Simulation summary

Crystal  Space group  Case  Theory  Remark  Result  experiment
Y8Sn3Te4S  R-3m  -  r²SCAN+rVV10  -  mean Bader charge (Y) 1.69 e; mean Bader charge (Sn) -2.02 e; mean Bader charge (Te) -1.46 e; mean Bader charge (S) -1.62 e  -
SrTlO6I  P312  -1% uniaxial strain along [1-100]  HSE  -  theoretical smallest direct gap 3.432 eV; energy relative to the unstrained cell 0.584 meV/atom; uniaxial stress, positive in tension -1.123 GPa  -
MgRuO4  Pnc2  -  HSE  doubtful: it relaxed to a cell whose proportions differ from the given one's by over 8%  lowest optical phonon at the zone centre (negative if imaginary) 152.8 cm⁻¹  -
Ca3Au4Sb2  C2/m  -  r²SCAN  -  interband ε2 (0.5 eV) 24; interband ε2 (0.75 eV) 13; interband ε2 (1 eV) 11; interband ε2 (1.25 eV) 9.8; interband ε2 (1.5 eV) 9.4; interband ε2 (2 eV) 26  -
CeFe2Cl8  C2/m  -  r²SCAN+U+rVV10  -  field gradient Vzz (Fe) 11.2 ×10²¹ V/m²; field gradient's asymmetry (Fe) 0.35  -
ordered Mo3Ga0.5Al0.5  Pm-3  -  r²SCAN  -  elastic constant (C11) 452 GPa; elastic constant (C12) 134 GPa; elastic constant (C44) 111 GPa  -
AsTaO4  Pnc2  -  GGA-PBEsol  -  mean electronic relative permittivity 6.087; long-wavelength refractive index (mean over directions) 2.467  -
PdAg2Au3  Fddd  -  r²SCAN  -  states at the Fermi level per eV per atom of its element (Pd 4d) 0.25; states at the Fermi level per eV per atom of its element (Ag 4d) 0.050; states at the Fermi level per eV per atom of its element (Au 5d) 0.080  -
Ba2Pd3PtGa4  P-4m2  -  r²SCAN  -  mean Bader charge (Ba) 1.27 e; mean Bader charge (Pd) -0.83 e; mean Bader charge (Pt) -1.08 e; mean Bader charge (Ga) 0.25 e  -
Ba3Pd2Bi4  C2/m  -  r²SCAN+rVV10  -  unscreened plasma energy of free electrons 2.69 eV; least unscreened plasma energy over polarisations 1.72 eV; lowest plasmon 9.81 eV; sunlight absorbed by an opaque piece 52 %; daylight through a 10 nm film 34 %; width of hyperbolic range 0.00 eV  -
TaCo2Ga  P4/mmm  -  WC  -  density of states within about 0.2 eV of the Fermi level 0.720 states/eV per atom; mean Fermi velocity 2.844 10⁵ m/s; spin polarisation near the Fermi level 26.21 %; largest spin moment on one atom 0.671 μB  -
PrGa4  Imma  -  r²SCAN  -  bulk modulus 71 GPa  -
Ag3Cd4  Immm  -  r²SCAN  -  mean Bader charge (Ag) -0.24 e; mean Bader charge (Cd) 0.18 e  -
Cu2MnSnSeS3  Cm  -  r²SCAN  -  elastic constant (C46) 0.0 GPa  -
InN  -  -  r²SCAN+rVV10  -  density 6.92 g/cm³; energy above competing phases -128 meV/atom; cohesive energy 3.87 eV/atom  density 6810 kg/m³ (wurtzite, 300 K), cohesive energy 175 kcal/mol (wurtzite)
Ba5Hf4S13  I4/mmm  -  HSE06 + SOC  -  undoped Seebeck coefficient (900 K) -552 μV/K  -